{"compound": "Zn2GeSiP4", "space_group": "No. 82", "method": "r2SCANh", "magnetic moment [μB per formula unit]": 0.00}
{"compound": "Cu2CdO4", "space_group": "P2/c", "method": "r2SCAN+U", "total spin moment [μB/formula unit]": 0.00}
{"compound": "Te8S", "space_group": "C2", "method": "hybrid DFT (HSE06)", "net moment per formula unit [μB]": 0.00}
{"compound": "BiHgAs", "space_group": "No. 39", "method": "r2SCAN+rVV10", "total magnetic moment per formula unit [Bohr magnetons]": 0.00}
{"compound": "Fe2Si (diiron silicide)", "space_group": "No. 164", "method": "LDA+SOC", "remark": "other calculations of this phase find no net moment", "total magnetic moment per formula unit [μB]": 1.92}
{"compound": "PtRuMn2", "space_group": "No. 139", "method": "DFT (r2SCAN)", "total magnetic moment per formula unit [Bohr magnetons]": 0.00}
{"compound": "In2S3", "space_group": "P63mc", "method": "r2SCAN+rVV10", "net moment per formula unit [μB]": 0.00}
{"compound": "AlW3", "space_group": "No. 223", "method": "DFT (r2SCAN)", "total spin moment per formula unit [μB]": 0.00}
{"compound": "Ca5Sb3O", "space_group": "No. 140", "method": "DFT (r2SCAN)", "magnetic moment [μB/formula unit]": 0.00}
{"compound": "Sn2CuAg2Co", "space_group": "No. 71", "method": "MS-PBEl", "remark": "not the ground state", "total magnetic moment per formula unit [Bohr magnetons]": 1.27}
{"compound": "GaNaCs2Sb2", "space_group": "No. 72", "method": "r2SCAN+rVV10", "total spin moment per formula unit [μB]": 0.00}
{"compound": "SnAuNi", "space_group": "No. 194", "method": "r2SCAN+rVV10", "net magnetic moment [μB/formula unit]": 0.00}
{"compound": "InMg2NaTe4", "space_group": "No. 121", "method": "r2SCAN+rVV10", "net moment [μB/formula unit]": 0.00}
{"compound": "Fe8TaZrHf2", "space_group": "No. 156", "method": "DFT (r2SCAN)", "net magnetic moment [μB/formula unit]": 15.27}
{"compound": "Co3FeB2", "space_group": "No. 42", "method": "DFT (r2SCAN)", "magnetic moment [μB/formula unit]": 6.61}
{"compound": "C14H10Cl4FeO2S7", "space_group": "No. 2", "method": "HISS", "remark": "other calculations of this phase find no net moment", "total magnetic moment per formula unit [μB]": 5.00}